Formula & Symmetry & Method & Result \\
\hline
K5La4Si4O16F & I-4 & r2SCAN shifted to the HSE06 gap & n_o(589 nm) 1.74; c-axis refractive index at 589 nm 1.73 \\
LiAlSi2O6·H2O & P1 & r2SCAN shifted to the HSE06 gap & index of refraction at 589 nm for light polarized almost perpendicular to the ac-plane 1.50; real part of the refractive index at 589 nm with the electric field 3° off the a axis 1.51; refractive index n for 589 nm light polarised at 8° to the c axis 1.51 \\
Pb₂MgO₅ & #63 & r2SCAN shifted to the HSE06 gap & refractive index along the a axis at 589 nm 2.48; refractive index n along [010] at λ = 589 nm 2.43; c-axis refractive index at 589 nm 2.51 \\
PbFCl-type neodymium oxychloride & - & r2SCAN shifted to the HSE06 gap & n_o(589 nm) 2.03; c-axis refractive index at 589 nm 1.99 \\
InSbF4 & P21/c & r2SCAN+rVV10 shifted to the HSE06 gap & refractive index n for 589 nm light polarised at 23° to the c axis 1.89; real part of the refractive index at 589 nm with the electric field 16° off the a axis 1.99; refractive index n along [010] at λ = 589 nm 2.03 \\
TlCdVF₆ & #74 & r2SCAN+U shifted to the HSE06 gap & refractive index along the a axis at 589 nm 1.67; refractive index n along [010] at λ = 589 nm 1.62; c-axis refractive index at 589 nm 1.67 \\
ZrS2I2 & P-1 & r2SCAN+rVV10 shifted to the HSE06 gap & refractive index n for 589 nm light polarised at 31° to the c axis 2.61; refractive index at 589 nm for light polarized at 55° to b 2.77; real part of the refractive index at 589 nm with the electric field 28° off the a axis 2.82 \\
K₃MnN₃ & #12 & r2SCAN shifted to the HSE06 gap & refractive index n for 589 nm light polarised at 30° to the c axis 1.95; refractive index n along [010] at λ = 589 nm 2.39; real part of the refractive index at 589 nm with the electric field 45° off the a axis 2.80 \\
Ti₂PS₁₀ & #18 & r2SCAN+rVV10 shifted to the HSE06 gap & refractive index along the a axis at 589 nm 2.92; refractive index n along [010] at λ = 589 nm 2.65; c-axis refractive index at 589 nm 2.58 \\
Zn₂(TeO₃)Br₂ & #56 & r2SCAN+rVV10 shifted to the HSE06 gap & refractive index along the a axis at 589 nm 2.00; refractive index n along [010] at λ = 589 nm 2.03; c-axis refractive index at 589 nm 1.99 \\
Mg₁₄ZnVO₁₆ & #123 & r2SCAN+U shifted to the HSE06 gap & n_o(589 nm) 1.77; c-axis refractive index at 589 nm 1.78 \\
SmBi₂O₄I & #123 & r2SCAN shifted to the HSE06 gap & n_o(589 nm) 2.63; c-axis refractive index at 589 nm 2.47 \\
Al10Si2O19 & Pm & r2SCAN shifted to the HSE06 gap & real part of the refractive index at 589 nm with the electric field 10° off the a axis 1.60; refractive index at 589 nm approximately along c* 1.61; refractive index n along [010] at λ = 589 nm 1.62 \\
Nb₃SI₃Cl₄ & #156 & r2SCAN+rVV10 shifted to the HSE06 gap & n_o(589 nm) 2.83; c-axis refractive index at 589 nm 2.78 \\
cadmium pyrovanadate & #12 & r2SCAN shifted to the HSE06 gap & real part of the refractive index at 589 nm with the electric field 16° off the a axis 2.08; refractive index n along [010] at λ = 589 nm 2.16; refractive index n for 589 nm light polarised at 30° to the c axis 2.18 \\
Li3Tl3CrBr8 & C2/m & r2SCAN+U+rVV10 shifted to the HSE06 gap & refractive index n along [010] at λ = 589 nm 2.04; real part of the refractive index at 589 nm with the electric field 11° off the a axis 2.07; refractive index n for 589 nm light polarised at 21° to the c axis 2.16 \\
NaMg₄Bi₃ & #166 & r2SCAN+rVV10 shifted to the HSE06 gap & n_o(589 nm) 4.07; c-axis refractive index at 589 nm 4.26 \\
Li₃LaPu₂S₆ & #12 & r2SCAN shifted to the HSE06 gap & refractive index n for 589 nm light polarised normal to (001) 2.28; refractive index along the a axis at 589 nm 2.52; refractive index n along [010] at λ = 589 nm 2.56 \\
Nb₂SiTe₄ & #14 & r2SCAN+rVV10 shifted to the HSE06 gap & refractive index n for 589 nm light polarised at 3° to the c axis 3.80; refractive index n for 589 nm light polarised nearly normal to the b–c plane 4.57; refractive index n along [010] at λ = 589 nm 4.59 \\
Ag2ZnI4 & Pmn21 & r2SCAN+rVV10 shifted to the HSE06 gap & refractive index along the a axis at 589 nm 2.20; refractive index n along [010] at λ = 589 nm 2.22; c-axis refractive index at 589 nm 2.24 \\
Bi5Ga3Cl12 & R-3c & r2SCAN+rVV10 shifted to the HSE06 gap & n_o(589 nm) 2.49; c-axis refractive index at 589 nm 2.85 \\
Sc₂TiO₅ & #62 & r2SCAN shifted to the HSE06 gap & refractive index along the a axis at 589 nm 2.18; refractive index n along [010] at λ = 589 nm 2.24; c-axis refractive index at 589 nm 2.12 \\
FrGdMnSe₃ & #63 & r2SCAN+rVV10 shifted to the HSE06 gap & refractive index along the a axis at 589 nm 2.46; refractive index n along [010] at λ = 589 nm 2.27; c-axis refractive index at 589 nm 2.50 \\
Pr3Si2S8Cl & C2/c & r2SCAN shifted to the HSE06 gap & real part of the refractive index at 589 nm with the electric field 12° off the a axis 2.42; refractive index n along [010] at λ = 589 nm 2.44; refractive index n for 589 nm light polarised at 18° to the c axis 2.49 \\